Crystal & Space group & System & Theory & Remark & (PF/τ)_max (300 K) [×10¹⁰ W/(m K² s)] & (PF/τ)_max (600 K) [×10¹⁰ W/(m K² s)] & (PF/τ)_max (900 K) [×10¹⁰ W/(m K² s)] \\
\hline
Li2AuIn & F-43m & electrons & HSE06 + spin-orbit coupling & - & 0.0061 & 0.020 & 0.044 \\
beta′-MoO3 & P21/c & electrons & HSE06 + spin-orbit coupling & - & 14 & 30 & 48 \\
CaZnAs & C2/m & hole carriers & r²SCAN + spin-orbit coupling & The undoped crystal's own electrons and holes change the coefficient by 10 μV/K or more up to 10¹⁸ per cm³ at 600 K and up to 10¹⁹ at 900 K, and the second set's often at heavier doping and lower temperature too. Those values hang on the gap, and on giving electrons and holes the same relaxation time. r2SCAN usually makes a gap too narrow. HSE06 gives these bands a gap of 0.77 eV & 6.7 & 19 & 33 \\
double perovskite La$_2$ZnTiO$_6$ & - & hole carriers & HSE06 + spin-orbit coupling & - & 15 & 37 & 47 \\